DFT results

crystal; symmetry; case; theory; result
orthorhombic BiTlF6; Pmn2_1; -; r²SCAN; compression modulus 74 GPa
(110)-oriented orthorhombic NbTiSi4 surface; F222; 8.3 Å thick; GGA-PBEsol; E_vac − EF 4.2 eV
tetragonal Al2CuIr; P4/mmm; -; GGA-PBEsol; "mass density 9.783 g/cm^3; mean distance to the closest neighbouring atom 2.567 Å; cell parameter a 2.965 Å; c 5.979 Å; Ir-site bond length averaged over the 8 nearest neighbours 2.591 Å"
Y4Pt3Si; Pmc21; -; r²SCAN, from the Fermi surface; mean intraband plasma frequency 2.16 eV